Simulation summary

r2SCAN+rVV10 predicts that the thallium scandium zirconium telluride Tl$_3$Sc$_3$ZrTe$_8$ (R$\bar{3}$m, #166) has a minimum Sc–Te interatomic distance of 2.92 Å, a minimum Zr–Te interatomic distance of 2.94 Å and a minimum Tl–Te interatomic distance of 3.38 Å.
r2SCAN+rVV10 gives HfSnTe3 (Pnma) a minimum Hf–Te interatomic distance of 2.87 Å and a minimum Sn–Te interatomic distance of 2.92 Å.
r2SCAN+rVV10 gives SrCaIn2Br6 (R3) a minimum Ca–Br interatomic distance of 2.86 Å, a minimum Sr–Br interatomic distance of 2.99 Å and a minimum In–Br interatomic distance of 3.29 Å.
DFT-r2SCAN predicts that Zr6PtAl2 (P-62m) has a minimum Zr–Pt interatomic distance of 2.72 Å and a minimum Zr–Al interatomic distance of 2.98 Å.
r2SCAN+rVV10 predicts that C$_{15}$H$_6$F$_3$NO$_6$S (P$\bar{1}$, #2) has a minimum H–O interatomic distance of 0.99 Å, a minimum C–H interatomic distance of 1.08 Å, a minimum C–N interatomic distance of 1.16 Å, a minimum C–O interatomic distance of 1.23 Å, a minimum C–F interatomic distance of 1.33 Å and a minimum C–C interatomic distance of 1.37 Å.
r2SCAN+U gives the lithium tin vanadium oxide Li$_4$SnVO$_6$ (C2, #5) a minimum V–O interatomic distance of 1.88 Å, a minimum Li–O interatomic distance of 2.03 Å and a minimum Sn–O interatomic distance of 2.03 Å.
DFT-r2SCAN predicts that Zr$_3$Co$_2$Rh intermetallic (Cmmm, #65) has a minimum Zr–Co interatomic distance of 2.78 Å and a minimum Zr–Rh interatomic distance of 2.80 Å.
r2SCAN+rVV10 predicts that GaPoBr (P2$_1$/c, #14) has a minimum Ga–Br interatomic distance of 2.37 Å and a minimum Ga–Po interatomic distance of 2.72 Å.
DFT-r2SCAN predicts that Pb$_4$Ga$_4$GeS$_{12}$ (P$\bar{4}$2$_1$c, #114) has a minimum Ge–S interatomic distance of 2.22 Å, a minimum Ga–S interatomic distance of 2.27 Å and a minimum Pb–S interatomic distance of 2.81 Å.
DFT-r2SCAN gives AgIn intermetallic (P$\bar{6}$m2, #187) a minimum Ag–In interatomic distance of 2.96 Å.
DFT-r2SCAN gives the cadmium indium fluoride CdIn$_2$F$_8$ (C2/m, #12) a minimum In–F interatomic distance of 2.03 Å and a minimum Cd–F interatomic distance of 2.12 Å.
DFT-r2SCAN predicts that Mg$_2$Cu$_3$Zn intermetallic (R$\bar{3}$m, #166) has a minimum Cu–Zn interatomic distance of 2.46 Å and a minimum Mg–Cu interatomic distance of 2.89 Å.
r2SCAN+rVV10 predicts that C$_{12}$H$_{10}$N$_2$S$_6$ (P$\bar{1}$, #2) has a minimum C–H interatomic distance of 1.09 Å, a minimum C–N interatomic distance of 1.16 Å, a minimum C–C interatomic distance of 1.35 Å and a minimum C–S interatomic distance of 1.73 Å.
r2SCAN+U+rVV10 predicts that the rubidium copper chloride Rb$_3$Cu$_2$Cl$_7$ (Ccce, #68) has a minimum Cu–Cl interatomic distance of 2.25 Å and a minimum Rb–Cl interatomic distance of 3.25 Å.
DFT-r2SCAN predicts that the sodium protactinium uranium sulfide Na$_4$PaU$_3$S$_8$ (R$\bar{3}$m, #166) has a minimum Pa–S interatomic distance of 2.78 Å, a minimum U–S interatomic distance of 2.81 Å and a minimum Na–S interatomic distance of 2.91 Å.
r2SCAN+U gives CaLaAgFeO$_6$ (Pc, #7) a minimum Fe–O interatomic distance of 1.79 Å, a minimum Ag–O interatomic distance of 2.00 Å, a minimum Ca–O interatomic distance of 2.31 Å and a minimum La–O interatomic distance of 2.44 Å.
r2SCAN+rVV10 predicts that the lithium platinum bromide LiPtBr$_4$ (P2$_1$/c, #14) has a minimum Pt–Br interatomic distance of 2.48 Å and a minimum Li–Br interatomic distance of 2.66 Å.
DFT-r2SCAN gives Mn$_5$Fe$_5$Si$_2$C$_2$ (Cmcm, #63) a minimum Fe–C interatomic distance of 2.00 Å, a minimum Mn–C interatomic distance of 2.06 Å, a minimum Fe–Si interatomic distance of 2.33 Å and a minimum Mn–Fe interatomic distance of 2.57 Å.
DFT-r2SCAN gives Zr$_3$NiPt$_2$Al$_3$ intermetallic (P$\bar{6}$2m, #189) a minimum Ni–Al interatomic distance of 2.47 Å, a minimum Pt–Al interatomic distance of 2.73 Å and a minimum Zr–Pt interatomic distance of 2.80 Å.
r2SCAN+rVV10 predicts that Tl$_3$OI (P6$_3$/mmc, #194) has a minimum Tl–O interatomic distance of 2.55 Å and a minimum Tl–I interatomic distance of 3.59 Å.
DFT-r2SCAN gives Cu$_5$Zn$_7$ intermetallic (C2/m, #12) a minimum Cu–Zn interatomic distance of 2.54 Å.
DFT-r2SCAN gives Ba3SrTa2O9 (P63/m) a minimum Ta–O interatomic distance of 1.89 Å, a minimum Sr–O interatomic distance of 2.44 Å and a minimum Ba–O interatomic distance of 2.68 Å.
DFT-r2SCAN predicts that the hafnium palladium telluride HfPd$_6$Te (P4/mmm, #123) has a minimum Hf–Pd interatomic distance of 2.78 Å, a minimum Pd–Pd interatomic distance of 2.78 Å and a minimum Pd–Te interatomic distance of 2.83 Å.
DFT-r2SCAN gives the cesium rubidium copper fluoride Cs$_2$RbCuF$_6$ (Fm$\bar{3}$m, #225) a minimum Cu–F interatomic distance of 1.90 Å, a minimum Rb–F interatomic distance of 2.66 Å and a minimum Cs–F interatomic distance of 3.25 Å.
r2SCAN+U gives Sr3CaNi2W2O12 (P1) a minimum W–O interatomic distance of 1.91 Å, a minimum Ni–O interatomic distance of 2.04 Å, a minimum Ca–O interatomic distance of 2.40 Å and a minimum Sr–O interatomic distance of 2.50 Å.
r2SCAN+rVV10 gives MgSbSe$_2$Br (C2/m, #12) a minimum Sb–Se interatomic distance of 2.61 Å, a minimum Mg–Se interatomic distance of 2.65 Å and a minimum Mg–Br interatomic distance of 2.68 Å.
r2SCAN+U gives FeTaO4 (Pnc2) a minimum Ta–O interatomic distance of 1.90 Å and a minimum Fe–O interatomic distance of 1.99 Å.
DFT-r2SCAN predicts that CaRhAsO$_6$ (P$\bar{3}$1c, #163) has a minimum As–O interatomic distance of 1.84 Å, a minimum Rh–O interatomic distance of 1.95 Å and a minimum Ca–O interatomic distance of 2.37 Å.
r2SCAN+U predicts that the protactinium niobium vanadium oxide PaNbVO$_6$ (P$\bar{3}$1c, #163) has a minimum Nb–O interatomic distance of 2.01 Å, a minimum V–O interatomic distance of 2.10 Å and a minimum Pa–O interatomic distance of 2.20 Å.
DFT-r2SCAN gives the platinum tin selenide PtSnSe (Pca2$_1$, #29) a minimum Pt–Se interatomic distance of 2.61 Å and a minimum Pt–Sn interatomic distance of 2.64 Å.
DFT-r2SCAN predicts that Na3Rh2S6U (C2/m) has a minimum Rh–S interatomic distance of 2.44 Å, a minimum U–S interatomic distance of 2.70 Å and a minimum Na–S interatomic distance of 2.72 Å.
DFT-r2SCAN gives Pd7InGe2 (I4/mmm) a minimum Pd–Ge interatomic distance of 2.47 Å, a minimum Pd–In interatomic distance of 2.85 Å and a minimum Pd–Pd interatomic distance of 2.85 Å.